DFT results

* tetragonal Th2Pd2In (P4/mbm): r2SCAN rms displacement along one axis at 0 K (Th) 0.032 Å, rms displacement along one axis at 0 K (Pd) 0.042 Å, rms displacement along one axis at 0 K (In) 0.042 Å
* SrMn2AsP (I4mm): r2SCAN rms displacement along one axis at 0 K (Sr) 0.048 Å, rms displacement along one axis at 0 K (Mn) 0.046 Å, rms displacement along one axis at 0 K (As) 0.043 Å, rms displacement along one axis at 0 K (P) 0.052 Å
* rhombohedral Na4LiCe3Se8 (R-3m): r2SCAN+rVV10 rms displacement along one axis at 0 K (Na) 0.074 Å, rms displacement along one axis at 0 K (Li) 0.127 Å, rms displacement along one axis at 0 K (Ce) 0.037 Å, rms displacement along one axis at 0 K (Se) 0.047 Å
* Bi(BF4)3 (P63/m): r2SCAN rms displacement along one axis at 0 K (Bi) 0.035 Å, rms displacement along one axis at 0 K (B) 0.057 Å, rms displacement along one axis at 0 K (F) 0.072 Å
* cubic SrCaAuSb (F-43m): r2SCAN+rVV10 rms displacement along one axis at 0 K (Sr) 0.045 Å, rms displacement along one axis at 0 K (Ca) 0.058 Å, rms displacement along one axis at 0 K (Au) 0.051 Å, rms displacement along one axis at 0 K (Sb) 0.042 Å
* BaAl2P2 (P21/c): r2SCAN rms displacement along one axis at 0 K (Ba) 0.042 Å, rms displacement along one axis at 0 K (Al) 0.053 Å, rms displacement along one axis at 0 K (P) 0.052 Å
* trigonal KLiHfF6 (P-31c): r2SCAN rms displacement along one axis at 0 K (K) 0.064 Å, rms displacement along one axis at 0 K (Li) 0.094 Å, rms displacement along one axis at 0 K (Hf) 0.038 Å, rms displacement along one axis at 0 K (F) 0.073 Å
* tetragonal Fe5Ni2 (I4/mmm): r2SCAN rms displacement along one axis at 0 K (Fe) 0.039 Å, rms displacement along one axis at 0 K (Ni) 0.044 Å
* Ag5(PO4)Te (P4/nmm): r2SCAN rms displacement along one axis at 0 K (Ag) 0.050 Å, rms displacement along one axis at 0 K (P) 0.044 Å, rms displacement along one axis at 0 K (O) 0.062 Å, rms displacement along one axis at 0 K (Te) 0.040 Å
* tetragonal Cs2PdI2Br4 (I4/mmm): r2SCAN+rVV10 rms displacement along one axis at 0 K (Cs) 0.054 Å, rms displacement along one axis at 0 K (Pd) 0.042 Å, rms displacement along one axis at 0 K (I) 0.050 Å, rms displacement along one axis at 0 K (Br) 0.053 Å
* orthorhombic GdPS (Pnma): r2SCAN rms displacement along one axis at 0 K (Gd) 0.033 Å, rms displacement along one axis at 0 K (P) 0.050 Å, rms displacement along one axis at 0 K (S) 0.048 Å
* tetragonal BaGaAlSe4 (P4/nbm): r2SCAN+rVV10 rms displacement along one axis at 0 K (Ba) 0.043 Å, rms displacement along one axis at 0 K (Ga) 0.045 Å, rms displacement along one axis at 0 K (Al) 0.052 Å, rms displacement along one axis at 0 K (Se) 0.045 Å
* KNa2P3O9 (P-1): r2SCAN rms displacement along one axis at 0 K (K) 0.066 Å, rms displacement along one axis at 0 K (Na) 0.070 Å, rms displacement along one axis at 0 K (P) 0.046 Å, rms displacement along one axis at 0 K (O) 0.064 Å
* Ge3SeS2 (P21/m): r2SCAN+rVV10 rms displacement along one axis at 0 K (Ge) 0.052 Å, rms displacement along one axis at 0 K (Se) 0.048 Å, rms displacement along one axis at 0 K (S) 0.058 Å
* ilmenite-type manganese metastannate: r2SCAN+U rms displacement along one axis at 0 K (Mn) 0.044 Å, rms displacement along one axis at 0 K (Sn) 0.031 Å, rms displacement along one axis at 0 K (O) 0.054 Å
* monoclinic Cs2Cu3TiF12 (P21/c): r2SCAN rms displacement along one axis at 0 K (Cs) 0.053 Å, rms displacement along one axis at 0 K (Cu) 0.044 Å, rms displacement along one axis at 0 K (Ti) 0.045 Å, rms displacement along one axis at 0 K (F) 0.072 Å
* UCoGa5 (P4/mmm): r2SCAN rms displacement along one axis at 0 K (U) 0.026 Å, rms displacement along one axis at 0 K (Co) 0.040 Å, rms displacement along one axis at 0 K (Ga) 0.043 Å
* 1T-TiTe2 (P-3m1): r2SCAN+rVV10 rms displacement along one axis at 0 K (Ti) 0.048 Å, rms displacement along one axis at 0 K (Te) 0.037 Å
* CsPt2Se3 (R-3m): r2SCAN+rVV10 rms displacement along one axis at 0 K (Cs) 0.051 Å, rms displacement along one axis at 0 K (Pt) 0.033 Å, rms displacement along one axis at 0 K (Se) 0.041 Å
* rhombohedral CaNiPd3O8 (R-3m): r2SCAN+U rms displacement along one axis at 0 K (Ca) 0.051 Å, rms displacement along one axis at 0 K (Ni) 0.040 Å, rms displacement along one axis at 0 K (Pd) 0.030 Å, rms displacement along one axis at 0 K (O) 0.052 Å